Simulation summary

* CuTi₂Te₄ [No. 227]: r²SCAN volume of the unit cell (Z = 8) 1468 Å³, volume per atom 26.21 Å³
* V₂ZnN [No. 194]: r²SCAN+rVV10 volume of the unit cell 91.32 Å³, number of formula units Z 2